K2BaTiO4 (space group Pnma) was studied in HSE06+D3, where its total spin moment per formula unit equals 0.00 μB. Mn2Be3Ge3 (space group P63/mcm) was studied in r²SCAN, where its total spin moment per formula unit equals 0.00 μB. Within revPBE, CoPd (space group Pm-3m) (remark: other calculations of this phase find no net moment) is found to have a total spin moment per formula unit of 2.29 μB. Within r²SCAN, ZrTaTc2 (space group Fm-3m) is found to have a total spin moment per formula unit of 0.00 μB. Within r²SCAN+U, Ba2Cu2NiF12 (space group P-1) is found to have a total spin moment per formula unit of 2.00 μB. BeCo2O3 (space group Imm2) was studied in AM05, where its total spin moment per formula unit equals 0.00 μB. Within r²SCAN, elpasolite Cs2LiYCl6 (space group Fm-3m) is found to have a total spin moment per formula unit of 0.00 μB. Within r²SCAN, Mg8Cd2SeS9 (space group P3m1) is found to have a total spin moment per formula unit of 0.00 μB.